{"formula": "β-MoGe2", "sg": "I4/mmm", "xc": "DFT-r2SCAN", "unit cell volume [Å³]": 90.28, "number of formula units Z": 2}